fluorite-type holmium dihydride (100) surface, terminated by 2 H, with Ho beneath; r²SCAN; work function φ: 5.2 eV
RbTlSe (P21/m); r²SCAN+rVV10; energy spacing of the two uppermost valence bands: 0.88 eV